Simulation summary

crystal  symmetry  functional  mean distance from the Zn site to its 4 nearest neighbours [Å]
Ag₂S₃SeSnZn  Cm, no. 8  DFT-r2SCAN  2.384